{"formula": "triclinic Ta₂As₄O₁₁", "sg": "P1̄", "xc": "Meep, on r2SCAN with the gap of HSE06", "efficiency η of a metalens zone (λ = 532 nm) [%]": 31.5}
{"formula": "orthorhombic SrTa₂O₆ (strontium tantalum oxide)", "sg": "Pnma", "xc": "Meep, on r2SCAN with the gap of HSE06", "efficiency η of a metalens zone (λ = 532 nm) [%]": 31.9}